With Boltzmann equation in PET-MAD, on a structure that the potential relaxed and DFT didn't, we obtain for Cs4Tl2Ti2O7 (P21/c) (temperature: 300) an orientationally averaged κ_ph at T = 300 K from the BTE with MLIP force constants of 0.44 W/mK, a MLIP-BTE lattice thermal conductivity κ_L in the best-conducting direction at 300 K of 0.49 W/mK, a lattice contribution to the thermal conductivity at 300 K, minimized over direction (Boltzmann equation, ML interatomic potential) of 0.34 W/mK, a κ_L,max/κ_L,min at 300 K (MLIP, BTE) of 1.45, a direction-averaged LTC in the isotopically pure limit at 300 K (MLP-based phonon BTE) of 0.44 W/mK and a phonon ⟨Γ/ω⟩ at 300 K (MLIP, BTE) of 7.71 %.
With Boltzmann equation in PET-MAD, on a structure that the potential relaxed and DFT didn't, we obtain for Cu₃Mg₂SbO₆ (C2/m, #12) (temperature: 300) an orientationally averaged κ_ph at T = 300 K from the BTE with MLIP force constants of 20.64 W/mK, a MLIP-BTE lattice thermal conductivity κ_L in the best-conducting direction at 300 K of 37.63 W/mK, a lattice contribution to the thermal conductivity at 300 K, minimized over direction (Boltzmann equation, ML interatomic potential) of 9.86 W/mK, a κ_L,max/κ_L,min at 300 K (MLIP, BTE) of 3.82, a direction-averaged LTC in the isotopically pure limit at 300 K (MLP-based phonon BTE) of 21.27 W/mK and a phonon ⟨Γ/ω⟩ at 300 K (MLIP, BTE) of 1.18 %.